- silver manganese vanadium oxide Ag₂Mn₃V₃O₁₂ [#15]: r2SCAN+U magnetic moment 14.0 μB per formula unit